Y4GeBi2Se [P2/m] / r2SCAN+rVV10 / R at λ = 450 nm 35 % / R at λ = 550 nm 35 % / R at λ = 633 nm 38 % / R at λ = 650 nm 39 %
BaAuZnGe2 [I-4m2] / DFT-r2SCAN / R at λ = 450 nm 53 % / R at λ = 550 nm 50 % / R at λ = 633 nm 47 % / R at λ = 650 nm 47 %
Mn3B4 [Immm] / DFT-r2SCAN / R at λ = 450 nm 48 % / R at λ = 550 nm 51 % / R at λ = 633 nm 53 % / R at λ = 650 nm 53 %
Ca2Cu4Zn3Ga [P-4m2] / DFT-r2SCAN / R at λ = 450 nm 70 % / R at λ = 550 nm 82 % / R at λ = 633 nm 83 % / R at λ = 650 nm 83 %